Within HSE06, with a core hole, SrCeO3 in Pnma is found to have a spread of O 1s binding energies across sites (HSE06) of 0.05 eV.